- hcp ruthenium, ε_[0001] = +3%, uniaxial: GFN1-xTB (tight binding) strain energy per atom 16.08 meV/atom, stress along the uniaxial loading direction (positive for tension) 11.19 GPa
- Hf₂Ni₂AlSb (hafnium nickel aluminum antimonide) (I-42d): r²SCAN conduction-band effective mass 0.61 mₑ
- ScNi5 (P6/mmm): r²SCAN compression modulus 177 GPa
- C (0001) (P6₃/mmc) deposited on Sc₂C (0001) (P-3m1): r²SCAN+rVV10 shortest nearest-neighbour distance across the interface 2.35 Å, V_CPD 0.0366 eV